Simulation summary

At the rSCAN level, NiAs-type AlAs [P63/mmc] shows a cell volume of 72.02 Å³ and a number of formula units Z of 2. According to PBEsol+D3(BJ), cubic Si3N4 has a unit cell volume of 457.2 Å³ and a number of formula units Z of 8. According to MACE-MPA-0 (machine-learned potential), CrPt4 [I4/m] (remark: not the ground state) has a unit-cell volume of 151.4 Å³ and a number of formula units Z of 2. According to r2SCAN, TaNiRh [C2] (remark: doubtful) has a volume of the conventional unit cell (6 atoms) of 84.64 Å³. According to r2SCAN, ZrFe6Al6 [Immm] has a volume of the conventional unit cell of 356.5 Å³ and a number of formula units Z of 2. At the r2SCAN level, Rb2PtAs2 [Cmcm] shows a conventional cell volume of 618.8 Å³ and a number of formula units Z of 4. At the PBEsol level, Sc3NiSi3 [C2/m] shows a cell volume (28 atoms) of 456.4 Å³. According to r2SCAN+rVV10, Au3SbSe4 [C2/c] has a volume of the conventional unit cell of 791.0 Å³ and a number of formula units Z of 4. At the PBEsol level, Ba2InSbO6 [P4/mmm] shows a cell volume V (10 atoms) of 143.5 Å³ and a volume per atom of 14.35 Å³. At the LDA level, Ga6As3PN2 [P1] shows a unit cell volume of 209.4 Å³ and a number of formula units Z of 1. At the WC level, NiCu2Al [I4/mmm] shows a cell volume of 93.47 Å³, a number of atoms in the cell of 8 and a volume per atom of 11.68 Å³. According to PBEsol, baddeleyite-type TiO2 [P21/c] has a unit cell volume of 114.5 Å³, a number of atoms in the cell of 12 and a volume per atom of 9.538 Å³. At the optB88-vdW level, Pb6CdSe7 [I4/mmm] shows a unit cell volume of 844.0 Å³ and a number of atoms in the cell of 28. At the optPBE-vdW level, BeF2 [I-42d] shows a volume of the conventional unit cell (12 atoms) of 146.6 Å³. At the HSE06 level, W2IrRh5 [Amm2] shows a unit cell volume (16 atoms) of 222.3 Å³. At the r2SCAN level, Cd3Hg2Se2Te3 [Cm] shows a unit cell volume of 655.7 Å³ and a number of formula units Z of 2. At the r2SCAN level, ordered IrSn1.5Ge0.5 [R-3m] shows a volume of the conventional unit cell (hexagonal axes, 36 atoms) of 736.9 Å³ and a volume per atom of 20.47 Å³. According to PET-OMAD-S (machine-learned potential), Mg2Zn3S5 [Imm2] has a conventional cell volume of 409.8 Å³ and a number of formula units Z of 2. According to r2SCAN, Li2NiSi [P4/nmm] has a conventional cell volume of 96.80 Å³ and a number of atoms in the cell of 8. According to r2SCAN+U, BeMn2O4 [P21/c] has a cell volume V (Z = 4) of 265.2 Å³. According to r2SCAN+D3(BJ), Ba2InO3Cl [P4/nmm] has a volume of the unit cell of 267.1 Å³ and a number of formula units Z of 2. According to r2SCANh, TlGa7Al24N32 [Cm] has a unit cell volume of 1373 Å³ and a number of atoms in the cell of 128. According to PET-OMAD-S (machine-learned potential), HfZrTa2W2 [Pmma] has a cell volume V (12 atoms) of 225.3 Å³ and a volume per atom of 18.77 Å³. At the PET-OMAD-S (machine-learned potential) level, Ge4S3Te [R3m] shows a cell volume (hexagonal axes) of 560.4 Å³ and a number of formula units Z of 3.